Simulation summary

A zirconium substitutional on lanthanum in La2ScAlO6 [P2_1/c] was studied in DFT-HSE06, where its transition level ε(0/+1) measured from the VBM equals 4.98 eV, its transition level ε(0/+1) measured down from the CBM equals 0.93 eV, its transition level ε(-1/0) measured from the VBM equals 5.23 eV, its transition level ε(-1/0) measured down from the CBM equals 0.67 eV, its transition level ε(-2/-1) measured from the VBM equals 5.84 eV and its transition level ε(-2/-1) measured down from the CBM equals 0.07 eV. Sn2MnO4 [P42/mbc] was studied in CHGNet 0.3.0 (machine-learned potential) (remark: not the ground state), where its lowest optical-branch frequency at the BZ center (negative for an imaginary mode) equals -203.2 cm^-1. Within r2SCAN+rVV10, CsSeS2 [C2/c] is found to have an energy above the convex hull of 112 meV per atom, a cohesion energy of 2.98 eV per atom and a mass density of 3.22 g/cc. Within r2SCAN+U, FeGa2O4 [I4_1/amd] is found to have a B/G of 2.72, a P-wave velocity V_P of 7.00 km s⁻¹, a shear wave velocity of 3.48 km s⁻¹, an average speed of sound of 3.90 km s⁻¹, a Debye characteristic temperature of 529 K and a κ_min of 1.6 W/mK. B19 TiPd [Pmma] was studied in DFT-r2SCAN, where its DOS within ~0.4 eV of E_F equals 1.075 states/eV per atom. AlWO4 [C2/m] (temp. 600 K) was studied in r2SCAN+U, where its median mean free path of heat-carrying phonons equals 24 nm, its median group velocity of heat-carrying phonons equals 4.0 km s⁻¹ and its median relaxation time τ of the heat carriers equals 5.9 ps. HfZr3Pd12 [P4/mmm] was studied in DFT-r2SCAN, where its E_form equals -0.83 eV per atom. Within DFT-r2SCAN, Ba2Ag2Au4Al [I4/mmm] is found to have a mass density of 9.90 g/cc.